DFT results

1. Ga5InSb7Sc in R3m: PET-OMat-S+D3(BJ) (machine-learned potential) volume of the conventional unit cell (hexagonal axes, 42 atoms) 1281 Å³
2. CoGeMn2 in F-43m: PBEsol (remark: doubtful) unit cell volume (Z = 4) 180.1 Å³
3. rock-salt ZrN in Fm-3m: MS2 conventional cell volume 95.82 Å³, number of atoms in the cell 8, volume per atom 11.98 Å³
4. Ni2CuIn in P4/mmm: OFR2 unit-cell volume 51.10 Å³, number of formula units Z 1, volume per atom 12.78 Å³